Simulation summary

compound	symmetry	functional	remark	result
CsCdInCl6	P312	PET-MAD-S 1.6+D3(BJ) (machine-learned potential)	-	cell volume (Z = 1) 296.2 Å³; volume per atom 32.91 Å³
La2HfO5	Pnma	HSE06 hybrid DFT	-	unit cell volume 495.4 Å³; number of atoms in the cell 32
CsKP3	Fmmm	r2SCAN meta-GGA	-	unit cell volume (40 atoms) 1309 Å³
ZnHg3SSe2Te	Pmm2	HSE06 hybrid DFT	-	cell volume V 224.4 Å³; number of formula units Z 1
Cu2CrCl6	R3	r²SCAN+rVV10	doubtful	conventional cell volume (hexagonal axes) 569.3 Å³; number of formula units Z 3
alpha-copper(I) azide	-	revPBE+D3	-	conventional cell volume 394.6 Å³; number of atoms in the cell 32
Ti3Sb	Cmcm	r²SCAN+rVV10	-	cell volume V 278.5 Å³; number of atoms in the cell 16
InGaAsSb	P3m1	SevenNet-l3i5 (machine-learned potential)	-	unit cell volume 118.7 Å³; number of atoms in the cell 4; volume per atom 29.67 Å³
La2Pd6Ge	Fm-3m	r2SCAN meta-GGA	-	conventional cell volume (Z = 4) 693.7 Å³
MnCoNi6	P4/mmm	MEAM (force field)	-	cell volume (8 atoms) 89.09 Å³
Al3GaN2PAs	Cm	r²SCAN+SOC	-	cell volume V (16 atoms) 246.4 Å³
lutetia	Immm	PBE0	-	conventional cell volume (20 atoms) 319.6 Å³